DFT results

P63/mmc Cd(0001) on R-3m RbLaSe2(10-14), fit 2 | r2SCAN+rVV10 | minimum interfacial distance 2.79 angstrom | interface dipole 0.793 eV